Calculated properties

* Al$_{2}$CuRh (space group P4/mmm): hybrid DFT (HSE06) conventional cell volume 52.67 Å³, number of atoms in the cell 4
* CrF3 (space group Pm-3m): r2SCAN+U conventional cell volume (4 atoms) 55.36 Å³
* LiFeBa$_{2}$ (space group R3m): hybrid DFT (HSE06) (remark: not the ground state) unit-cell volume (hexagonal axes) 529.1 Å³, number of formula units Z 3
* Pt$_{3}$AgCsSe$_{4}$ (space group P6/mmm): r2SCAN+rVV10 cell volume V (Z = 1) 235.3 Å³, volume per atom 26.14 Å³
* TaRuOsIn (space group F-43m): r2SCAN+rVV10 cell volume V 253.9 Å³, number of formula units Z 4
* Ti$_{2}$ZrPb$_{3}$O$_{9}$ (space group P4mm): SevenNet-l3i5 (machine-learned potential) unit cell volume 217.5 Å³, number of formula units Z 1, volume per atom 14.50 Å³
* HfTi2VS8 (space group Pmmm): SevenNet-0 (machine-learned potential) volume of the conventional unit cell (Z = 1) 242.5 Å³
* 1T-SnSe2 (space group P-3m1): rVV10 unit cell volume 81.12 Å³, number of atoms in the cell 3, volume per atom 27.04 Å³
* K2Te (space group Fm-3m): PBE0 unit cell volume 548.5 Å³, number of formula units Z 4
* Cu3Au-type Rh$_{3}$Hf: vdW-DF3-opt2 unit cell volume 60.00 Å³, number of formula units Z 1
* Rh$_{2}$LaP (space group Cmmm): DFT (PBEsol) volume of the unit cell (16 atoms) 285.6 Å³
* iron disilicide (FeSi$_{2}$) (space group I4/mmm): HISS unit cell volume (6 atoms) 72.29 Å³
* HfMn3P2 (space group I4mm): MACE-MPA-0 (machine-learned potential) unit cell volume (12 atoms) 162.3 Å³, volume per atom 13.53 Å³
* SeOCl$_{2}$ (space group P2$_{1}$/m): rVV10 unit-cell volume (8 atoms) 190.6 Å³
* MoNbN$_{3}$ (space group Cmcm): DFT (PBEsol) cell volume 211.4 Å³, number of formula units Z 4
* Au$_{3}$AgPd$_{4}$Pt (space group Imm2): PET-OMAD-S (machine-learned potential) unit-cell volume (18 atoms) 279.8 Å³
* SnAu$_{5}$ (space group R32): DFT (r2SCAN) volume of the conventional unit cell (hexagonal axes, 18 atoms) 331.6 Å³
* 211 MAX phase AlNb$_{2}$C: DFT (r2SCAN) volume of the conventional unit cell 116.4 Å³, number of formula units Z 2, volume per atom 14.55 Å³
* Co$_{4}$Mn$_{4}$CN (space group P4/mmm): MACE-MPA-0 (machine-learned potential) volume of the unit cell (Z = 1) 105.1 Å³
* Sn$_{3}$LaKSe$_{5}$ (space group R3m): DFT (r2SCAN) unit-cell volume (hexagonal axes, Z = 3) 902.7 Å³
* AlB$_{3}$Sb$_{4}$ (space group R3m): DFT (r2SCAN) volume of the unit cell (hexagonal axes) 498.3 Å³, number of formula units Z 3
* Ba2As7Br (space group P21/m): DFT (r2SCAN) unit cell volume (Z = 2) 592.6 Å³
* AuV (space group P4/nmm): DFT (r2SCAN) unit cell volume (4 atoms) 64.12 Å³
* Ti$_{5}$Fe$_{5}$RbF$_{36}$ (space group P2/m): r2SCAN+U volume of the unit cell (Z = 1) 718.2 Å³